{"formula": "Ta2CoB2", "sg": "Immm", "xc": "DFT (r2SCAN)", "volume per atom [A^3/atom]": 10.9}
{"formula": "Gd6C3Cl5", "sg": "#12", "xc": "DFT (r2SCAN)", "formation enthalpy [eV atom⁻¹]": -1.61}
{"formula": "Cs2BO3", "sg": "#194", "xc": "hybrid DFT (HSE06)", "calculated bandgap [eV]": 1.93}
{"formula": "MgSnSe2", "sg": "#129", "case": "m/n superlattice, m = 2, n = 2", "xc": "DFT (r2SCAN)", "calculated bandgap [eV]": 0.34}
{"formula": "MgFeCrO4", "sg": "#91", "case": "absolute temperature 300 K", "xc": "r²SCAN+U", "κ_L along a [W/(m·K)]": 27, "lattice thermal conductivity κ_l in the b direction [W/(m·K)]": 27, "κ_lat (c axis) [W/(m·K)]": 29}
{"formula": "La3ScS6", "sg": "#156", "xc": "DFT (r2SCAN)", "volume per atom [A^3/atom]": 25.2}
{"formula": "Li4Np3S8", "sg": "#166", "xc": "DFT (r2SCAN)", "density of states effective mass for electrons [m₀]": 6.1, "conduction band effective density of states N_c at 300 K [cm⁻³]": 3.8e+20, "separation between the lowest conduction band and the next one of the same spin [eV]": 0.05, "hole effective mass m_p* [m₀]": 11, "hole DOS mass m_dh [m₀]": 7.9, "effective valence band density of states (300 K) [cm⁻³]": 5.6e+20}
{"formula": "CsCl-type europium monosulfide", "observed": "EuS (Fm-3m): optical gap 1.65 eV (absorption edge)", "xc": "hybrid DFT (HSE06)", "calculated bandgap [eV]": 0.72}
{"formula": "Gd2BiO2(001)/ε-GaSe(0001) interface", "xc": "r²SCAN+rVV10", "shortest interatomic distance across the interface [Å]": 2.85, "interface dipole potential step ΔV [eV]": -0.39}
{"formula": "Ca3Mg2Zn2", "sg": "#12", "xc": "DFT (r2SCAN)", "remark": "metallic, and in good metals electrons carry most of the heat", "B/G": 2.19, "P-wave velocity V_P [km s⁻¹]": 4.43, "shear wave velocity [km s⁻¹]": 2.36, "v_m [km s⁻¹]": 2.64, "θ_D [K]": 262, "κ_ph,min [W/(m·K)]": 0.57}
{"formula": "barium tin tetrafluoride (BaSnF4)", "sg": "#129", "xc": "r²SCAN+rVV10", "ab-plane effective electron mass [m₀]": 0.45, "electron effective mass along [001] [m₀]": 19}
{"formula": "hexagonal lanthanum(III) oxide", "sg": "#164", "case": "vacancy-vacancy pair (V(La)–V(O))", "xc": "PBE0", "metastable (−3/−4) CTL above the VBM [eV]": 5.67}
{"formula": "Lu2Ni2In", "sg": "#65", "xc": "DFT (r2SCAN)", "formation enthalpy [eV atom⁻¹]": -0.55}
{"formula": "ScZr2Te4", "sg": "#12", "xc": "r²SCAN+rVV10", "electronic density of states N(E_F) with SO coupling [per eV per atom]": 0.46}
{"formula": "crystalline NbTiN2/a-HfSiO4 interface, with 4.5 O/nm² at the interface", "xc": "DFT (r2SCAN)", "remark": "a learned potential made the glass; this method failed its lab check", "effective work function of the metal on the dielectric [eV]": 5.227}
{"formula": "GaN", "sg": "P42/mnm", "xc": "DFT (r2SCAN)", "√⟨u_c²⟩ of Ga at 298 K [Å]": 0.058, "rms thermal displacement of Ga atoms normal to the c axis at 298 K [Å]": 0.062, "√⟨u_c²⟩ of N at 298 K [Å]": 0.062, "rms thermal displacement of N atoms normal to the c axis at 298 K [Å]": 0.066}